Within DFT-r2SCAN, α″-Fe$_8$N(101) surface (12.4 Å thick film) is found to have an electronic DOS in a window of about ±0.2 eV centered on the Fermi energy of 0.524 states/eV per atom, an electron spin polarization in an energy window around E$_F$ of -50.62 % and a maximum local spin moment of 3.098 Bohr magnetons. Lu$_2$C (space group R$\bar{3}$m) (cell parameters taken from Y$_2$C) was studied in DFT-PBEsol, where its electronic DOS in a window of about ±0.2 eV centered on the Fermi energy equals 0.767 states/eV per atom, its mean carrier speed at the Fermi energy equals 2.338 10⁵ m/s, its Hill shear modulus equals 30.43 GPa, its Hill-averaged Young's modulus equals 74.43 GPa, its elastic modulus C$_{11}$ equals 141.9 GPa and its elastic modulus C$_{12}$ equals 32.32 GPa. Within DFT-HSE06, Zn$_3$Ru$_2$Y (space group P6/mmm) is found to have an electronic DOS in a window of about ±0.2 eV centered on the Fermi energy of 0.611 states/eV per atom, a Hill shear modulus of 30.42 GPa, a Hill-averaged Young's modulus of 84.75 GPa, an elastic modulus C$_{11}$ of 151.0 GPa, an elastic modulus C$_{12}$ of 132.0 GPa and an elastic modulus C$_{13}$ of 93.03 GPa. Ti3Al5 (space group Cmmm) was studied in MS2, where its electronic DOS in a window of about ±0.2 eV centered on the Fermi energy equals 0.647 states/eV per atom. Within DFT-r2SCAN, Y2Pt3PdSi2 (space group P3m1) (on the lattice of Y2Pt3PdGa2) is found to have an electronic DOS in a window of about ±0.2 eV centered on the Fermi energy of 0.426 states/eV per atom. Within DFT-HSE06, A15 trichromium silicide ((001) biaxial strain, ε = -2.4%) is found to have an electronic DOS in a window of about ±0.2 eV centered on the Fermi energy of 0.481 states/eV per atom, a ΔE vs. the undeformed cell of 26.73 meV atom⁻¹ and an average in-plane stress (tensile positive) of -17.14 GPa. Within MS2, Ir$_2$Zr$_2$La (space group I4/mmm) is found to have an electronic DOS in a window of about ±0.2 eV centered on the Fermi energy of 0.748 states/eV per atom. TiNbTaN$_3$ (space group Amm2) (cell parameters taken from TaNbVN$_3$) was studied in vdW-DF3-opt1, where its electronic DOS in a window of about ±0.2 eV centered on the Fermi energy equals 0.466 states/eV per atom. tin ditelluride (SnTe$_2$) (space group P$\bar{3}$m1) was studied in rVV10, where its electronic DOS in a window of about ±0.2 eV centered on the Fermi energy equals 0.636 states/eV per atom and its mean carrier speed at the Fermi energy equals 8.605 10⁵ m/s. NbMo2S3Se3 (space group P3m1) was studied in r2SCAN+rVV10, where its electronic DOS in a window of about ±0.2 eV centered on the Fermi energy equals 0.303 states/eV per atom. Within DFT-PBEsol, MoTi$_2$Nb$_3$ (space group Amm2) (cell parameters taken from Nb$_3$W$_2$Mo) is found to have an electronic DOS in a window of about ±0.2 eV centered on the Fermi energy of 1.578 states/eV per atom, a Drude plasma energy ħω_p averaged over directions of 5.428 eV and a directionally averaged resistivity–mean free path product of 5.812 10⁻¹⁶ Ω m². Within DFT-PBEsol, Cu$_3$Ti (space group Fm$\bar{3}$m) (cell parameters taken from VCu$_3$) is found to have an electronic DOS in a window of about ±0.2 eV centered on the Fermi energy of 0.673 states/eV per atom and a mean carrier speed at the Fermi energy of 3.458 10⁵ m/s.